Computed values

r2SCAN predicts that the Ti-Mn-Au compound TiMnAu4 (P4/mmm) has a reflectance at 450 nm of 48 %, a reflectance at 550 nm of 48 %, a reflectance at 633 nm of 47 % and a reflectance at 650 nm of 47 %.
r2SCAN predicts that PdRhIrS4 (Imma) has a reflectance at 450 nm of 45 %, a reflectance at 550 nm of 40 %, a reflectance at 633 nm of 41 % and a reflectance at 650 nm of 40 %.
r²SCAN+rVV10 gives ordered Sc2Te2.5Se0.5 (C2/m) a reflectance at 450 nm of 31 %, a reflectance at 550 nm of 42 %, a reflectance at 633 nm of 43 % and a reflectance at 650 nm of 42 %.
r2SCAN predicts that the Ca-Sc-Au-Al compound CaSc2Au4Al (R-3m) has a reflectance at 450 nm of 48 %, a reflectance at 550 nm of 59 %, a reflectance at 633 nm of 62 % and a reflectance at 650 nm of 62 %.
r²SCAN+rVV10 predicts that the Ba-Sr-Zn-Ga compound BaSrZnGa (R3m) has a reflectance at 450 nm of 43 %, a reflectance at 550 nm of 56 %, a reflectance at 633 nm of 58 % and a reflectance at 650 nm of 58 %.
r2SCAN predicts that BaCuN (P42/mmc) has a reflectance at 450 nm of 25 %, a reflectance at 550 nm of 29 %, a reflectance at 633 nm of 30 % and a reflectance at 650 nm of 30 %.
r2SCAN gives the Y-Mg-Cu compound YMg7Cu5 (Imm2) a reflectance at 450 nm of 59 %, a reflectance at 550 nm of 60 %, a reflectance at 633 nm of 73 % and a reflectance at 650 nm of 75 %.
r2SCAN predicts that the Sr-Pd-Sn compound SrPdSn2 (R-3m) has a reflectance at 450 nm of 39 %, a reflectance at 550 nm of 47 %, a reflectance at 633 nm of 48 % and a reflectance at 650 nm of 48 %.
r2SCAN predicts that Ga2 Pd1 Pt2 Zn1 Zr3 (Amm2) has a reflectance at 450 nm of 52 %, a reflectance at 550 nm of 55 %, a reflectance at 633 nm of 56 % and a reflectance at 650 nm of 55 %.
r2SCAN predicts that the Zr-Ru-Rh-Ga compound ZrRuRhGa (F-43m) has a reflectance at 450 nm of 41 %, a reflectance at 550 nm of 46 %, a reflectance at 633 nm of 53 % and a reflectance at 650 nm of 53 %.
r2SCAN gives the silver palladium tin selenide AgPdSnSe4 (Imma) a reflectance at 450 nm of 33 %, a reflectance at 550 nm of 34 %, a reflectance at 633 nm of 36 % and a reflectance at 650 nm of 37 %.
r2SCAN gives the Mg-Ir-Cu-Al compound MgIrCuAl (F-43m) a reflectance at 450 nm of 42 %, a reflectance at 550 nm of 55 %, a reflectance at 633 nm of 69 % and a reflectance at 650 nm of 70 %.
r2SCAN gives the Y-Cu-Au-Zn compound YCuAu4Zn2 (R-3m) a reflectance at 450 nm of 65 %, a reflectance at 550 nm of 68 %, a reflectance at 633 nm of 78 % and a reflectance at 650 nm of 78 %.
r2SCAN gives the Sc-Pd-Bi compound Sc3Pd12Bi (P4/mmm) a reflectance at 450 nm of 65 %, a reflectance at 550 nm of 58 %, a reflectance at 633 nm of 52 % and a reflectance at 650 nm of 51 %.
r²SCAN+rVV10 gives the Sr-Al-Bi compound SrAlBi (Pnma) a reflectance at 450 nm of 50 %, a reflectance at 550 nm of 50 %, a reflectance at 633 nm of 47 % and a reflectance at 650 nm of 47 %.
r2SCAN gives the Ca-La-Ga compound CaLaGa3 (Cmcm) a reflectance at 450 nm of 47 %, a reflectance at 550 nm of 50 %, a reflectance at 633 nm of 48 % and a reflectance at 650 nm of 47 %.
r2SCAN gives the Sc-Zr-Pt compound ScZrPt2 (Amm2) a reflectance at 450 nm of 52 %, a reflectance at 550 nm of 48 %, a reflectance at 633 nm of 48 % and a reflectance at 650 nm of 48 %.
r2SCAN predicts that the Ta-Co-Ni-Rh compound TaCoNiRh (Pmmm) has a reflectance at 450 nm of 62 %, a reflectance at 550 nm of 63 %, a reflectance at 633 nm of 64 % and a reflectance at 650 nm of 63 %.
r2SCAN gives the protactinium nickel hydride PaNi2H6 (P6/mmm) a reflectance at 450 nm of 39 %, a reflectance at 550 nm of 40 %, a reflectance at 633 nm of 38 % and a reflectance at 650 nm of 37 %.
r2SCAN gives the Cu-Ag-Au compound CuAgAu (C2/m) a reflectance at 450 nm of 54 %, a reflectance at 550 nm of 67 %, a reflectance at 633 nm of 82 % and a reflectance at 650 nm of 85 %.
r2SCAN gives the copper aluminum sulfide CuAl2S4 (I-42m) a reflectance at 450 nm of 13 %, a reflectance at 550 nm of 10 %, a reflectance at 633 nm of 8 % and a reflectance at 650 nm of 9 %.
r2SCAN predicts that pyrite-type SiAs2 has a reflectance at 450 nm of 54 %, a reflectance at 550 nm of 49 %, a reflectance at 633 nm of 50 % and a reflectance at 650 nm of 49 %.
r2SCAN predicts that the yttrium zinc phosphide Y6Zn23P (Fm-3m) has a reflectance at 450 nm of 54 %, a reflectance at 550 nm of 58 %, a reflectance at 633 nm of 59 % and a reflectance at 650 nm of 58 %.
r2SCAN predicts that Sc5S7 (C2/m) has a reflectance at 450 nm of 31 %, a reflectance at 550 nm of 24 %, a reflectance at 633 nm of 20 % and a reflectance at 650 nm of 19 %.